r2SCAN meta-GGA predicts that AgCdSeF (P4/nmm, no. 129) has a DOS within ~0.2 eV of EF of 0.116 states/eV per atom.
r2SCAN+rVV10 predicts that alpha-SnS (Pnma) (at 600 K) has a lattice component of thermal conductivity (κl) of 1.2 W/m-K, an isotopically pure lattice thermal conductivity of 1.2 W/m-K, a lattice thermal conductivity at a crystallite size of 100 nm of 1.0 W/m-K, a lattice thermal diffusivity (D_lat) of 0.73 mm²/s, a volumetric heat capacity at constant volume of 1.66 MJ/(m³ K) and a Cv-weighted anharmonic phonon linewidth as % of frequency of 5.1.
r2SCAN meta-GGA gives ZrPd8Bi2 (P-1, no. 2) a ħω_p of 3.50 eV, a vF,rms of 4.15 ×10⁵ m/s, a figure of merit ρ0λ of 18.4 ×10⁻¹⁶ Ω m², a lowest Drude plasma frequency of 3.17 eV, an ωp,max of 3.90 eV and a ρλ along the most favorable axis of 15.5 ×10⁻¹⁶ Ω m².
r2SCAN+U gives Fe4OF6 (P42/nmc) a B0 of 126 GPa.
HSE06 hybrid DFT gives Li3AuS2 (Ibam, no. 72) a theoretical direct gap Eg^dir of 2.74 eV and a theoretical band gap with SOC of 2.55 eV.
r2SCAN meta-GGA predicts that HfRhIn5 (P4/mmm, no. 123) has a 450 nm reflectance of 53 %, a 550 nm reflectance of 52 %, a 633 nm reflectance of 54 % and a 650 nm reflectance of 54 %.
HSE06 hybrid DFT predicts that LaCuPb (P63mc) (+1.5% biaxial strain in the (10-10) plane) has an atomic volume of 26.1 Å³ per atom.
r2SCAN with spin–orbit coupling gives platinum(IV) selenide (R-3m, no. 166) (remark: The undoped crystal's own electrons and holes change the coefficient by 10 μV/K or more up to 10¹⁹ per cm³ at 300 K, up to 10²⁰ at 600 K and up to 10²⁰ at 900 K, and the second set's often at heavier doping and lower temperature too. Those values, of which some even have their sign reversed, hang on the gap, and on giving electrons and holes the same relaxation time. r2SCAN usually makes a gap too narrow. HSE06 gives these bands a gap of 0.46 eV) an undoped a-axis Seebeck coefficient at room temperature of -339 uV/K, an undoped a-axis Seebeck coefficient at 600 K of -183 uV/K, an undoped a-axis Seebeck coefficient at 900 K of -134 uV/K, a Seebeck tensor component Scc at room temperature without doping of -84 uV/K, a Seebeck tensor component Scc at 600 K without doping of -108 uV/K and a Seebeck tensor component Scc at 900 K without doping of -124 uV/K.